Calculated properties

When LaAu6In2 (Immm) is calculated with DFT (r2SCAN), the plasma frequency is 4.26 eV, the rms Fermi velocity is 6.76 ×10⁵ m/s, the resistivity times mean free path is 19.5 ×10⁻¹⁶ Ω m², the lowest plasma frequency is 4.09 eV, the highest plasma frequency is 4.56 eV and the resistivity times mean free path along best axis is 16.7 ×10⁻¹⁶ Ω m².

When tetragonal Ca2Pt3GaSi4 (P-4m2) is calculated with DFT (r2SCAN), the plasma frequency is 5.28 eV, the rms Fermi velocity is 7.40 ×10⁵ m/s, the resistivity times mean free path is 13.4 ×10⁻¹⁶ Ω m², the lowest plasma frequency is 3.84 eV, the highest plasma frequency is 5.86 eV and the resistivity times mean free path along best axis is 11.2 ×10⁻¹⁶ Ω m².

We ran DFT (r2SCAN) on Hf3Fe2In (P4/mmm) and found that its plasma frequency is 3.82 eV, its rms Fermi velocity is 4.24 ×10⁵ m/s, its resistivity times mean free path is 15.4 ×10⁻¹⁶ Ω m², its lowest plasma frequency is 3.21 eV, its highest plasma frequency is 4.09 eV and its resistivity times mean free path along best axis is 13.3 ×10⁻¹⁶ Ω m².

When HfCu2Ga2 (I4/mmm) is calculated with DFT (r2SCAN), the plasma frequency is 5.98 eV, the rms Fermi velocity is 7.85 ×10⁵ m/s, the resistivity times mean free path is 11.1 ×10⁻¹⁶ Ω m², the lowest plasma frequency is 5.57 eV, the highest plasma frequency is 6.71 eV and the resistivity times mean free path along best axis is 8.44 ×10⁻¹⁶ Ω m².

When tetragonal CrFe2Pd9 (P4/mmm) is calculated with DFT (r2SCAN), the plasma frequency is 4.22 eV, the rms Fermi velocity is 3.55 ×10⁵ m/s, the resistivity times mean free path is 13.3 ×10⁻¹⁶ Ω m², the lowest plasma frequency is 3.93 eV, the highest plasma frequency is 4.36 eV and the resistivity times mean free path along best axis is 11.9 ×10⁻¹⁶ Ω m².

We ran DFT (r2SCAN) on tetragonal Ba2AgAu2 (P4/mbm) and found that its plasma frequency is 2.88 eV, its rms Fermi velocity is 4.26 ×10⁵ m/s, its resistivity times mean free path is 28.0 ×10⁻¹⁶ Ω m², its lowest plasma frequency is 2.87 eV, its highest plasma frequency is 2.88 eV and its resistivity times mean free path along best axis is 25.0 ×10⁻¹⁶ Ω m².

When trigonal LaSb2O6 (P-31m) is calculated with DFT (r2SCAN), the plasma frequency is 1.92 eV, the rms Fermi velocity is 2.92 ×10⁵ m/s, the resistivity times mean free path is 40.3 ×10⁻¹⁶ Ω m², the lowest plasma frequency is 0.18 eV, the highest plasma frequency is 2.34 eV and the resistivity times mean free path along best axis is 27.0 ×10⁻¹⁶ Ω m².

We ran DFT (r2SCAN) on orthorhombic Na3PdH4 (Pmn21) and found that its plasma frequency is 2.73 eV, its rms Fermi velocity is 5.48 ×10⁵ m/s, its resistivity times mean free path is 36.4 ×10⁻¹⁶ Ω m², its lowest plasma frequency is 1.77 eV, its highest plasma frequency is 4.00 eV and its resistivity times mean free path along best axis is 17.8 ×10⁻¹⁶ Ω m².

When monoclinic PtCu3Zn6 (P21/m) is calculated with DFT (r2SCAN), the plasma frequency is 6.70 eV, the rms Fermi velocity is 9.54 ×10⁵ m/s, the resistivity times mean free path is 11.0 ×10⁻¹⁶ Ω m², the lowest plasma frequency is 5.24 eV, the highest plasma frequency is 8.13 eV and the resistivity times mean free path along best axis is 7.61 ×10⁻¹⁶ Ω m².

We ran r²SCAN+rVV10 on InSnBi2 (Fm-3m) and found that its plasma frequency is 9.13 eV, its rms Fermi velocity is 12.6 ×10⁵ m/s and its resistivity times mean free path is 7.66 ×10⁻¹⁶ Ω m².

We ran DFT (r2SCAN) on orthorhombic MnPt2Zn2 (Cmmm) and found that its plasma frequency is 4.54 eV, its rms Fermi velocity is 5.97 ×10⁵ m/s, its resistivity times mean free path is 15.9 ×10⁻¹⁶ Ω m², its lowest plasma frequency is 2.77 eV, its highest plasma frequency is 5.98 eV and its resistivity times mean free path along best axis is 9.78 ×10⁻¹⁶ Ω m².

When triclinic Au5Si2Bi2 (P-1) is calculated with DFT (r2SCAN), the plasma frequency is 4.53 eV, the rms Fermi velocity is 7.57 ×10⁵ m/s, the resistivity times mean free path is 19.3 ×10⁻¹⁶ Ω m², the lowest plasma frequency is 3.63 eV, the highest plasma frequency is 5.10 eV and the resistivity times mean free path along best axis is 16.1 ×10⁻¹⁶ Ω m².